Zr3Ga (P63/mmc) | PET-OMAD-S (machine-learned potential) | unit cell volume (Z = 2): 159.9 Å³ | volume per atom: 19.99 Å³
Sn5SiGe4 (Cm) | DFT (PBEsol) | unit cell volume: 563.6 Å³ | number of formula units Z: 2
Ti2PdAl (P4/mmm) | r2SCAN meta-GGA | unit cell volume (4 atoms): 62.96 Å³
Sr3V2Se7 (I4/mmm) | r2SCAN meta-GGA | unit cell volume (Z = 2): 614.8 Å³
Li5Pd6In5 (R-3m) | r²SCAN+rVV10 | unit cell volume (hexagonal axes, 48 atoms): 769.9 Å³ | volume per atom: 16.04 Å³
La2Cr2B3 (P-1) | r2SCAN meta-GGA | unit cell volume (56 atoms): 888.7 Å³
EuIrGe3 (I4mm) | r²SCAN+D4 | unit cell volume (10 atoms): 194.9 Å³
PtAuSnGe7 (P1) | PET-MAD-S 1.6 (machine-learned potential) | unit cell volume (Z = 1): 192.4 Å³
vacancy-ordered double perovskite Cs2PtI6 | WC | unit cell volume (36 atoms): 1365 Å³ | volume per atom: 37.91 Å³
PbZn3Se4 (R3m) | DFT (PBEsol) | unit cell volume (hexagonal axes): 613.2 Å³ | number of atoms in the cell: 24
Ag2CuF6 (P2/m) | r2SCAN meta-GGA | unit cell volume: 255.8 Å³ | number of atoms in the cell: 18 | volume per atom: 14.21 Å³
Hg2CdSTe2 (I-4m2) | DFT-LDA | unit cell volume (12 atoms): 360.4 Å³
Ca2Pd2Al4SiGe (Amm2) | DFT (PBEsol) | unit cell volume: 369.0 Å³ | number of atoms in the cell: 20 | volume per atom: 18.45 Å³
Li4IrO4 (I4/m) | DFT (PBEsol) (remark: not the ground state) | unit cell volume (Z = 2): 185.6 Å³
CaAlLaGa (F-43m) | PET-OMat-S (machine-learned potential) | unit cell volume (16 atoms): 421.2 Å³
Zr4GeSi (I422) | SG4 | unit cell volume: 230.3 Å³ | number of formula units Z: 2
MgIn2Se4 (I-4) | MACE-MPA-0+D3(BJ) (machine-learned potential) | unit cell volume (Z = 2): 392.1 Å³
Ga2AsSb (P3m1) | DFT (PBEsol) | unit cell volume: 307.2 Å³ | number of formula units Z: 3
LiICl2 (P6_3/mmc) | HSE06 hybrid DFT | unit cell volume (8 atoms): 220.4 Å³
Ru2GaP (P2_1) | DFT (PBE) | unit cell volume: 111.8 Å³ | number of formula units Z: 2
CoNi2Al3 (Cmmm) | DFT (PBE) | unit cell volume (Z = 2): 143.4 Å³
MgAg2Al (Fm-3m) | r2SCAN meta-GGA | unit cell volume (Z = 4): 268.7 Å³
TiCu (Pmma) | rMS-RPBEl | unit cell volume (Z = 2): 57.59 Å³
MnAl3 (Fmmm) | HISS (remark: doubtful) | unit cell volume: 256.7 Å³ | number of atoms in the cell: 16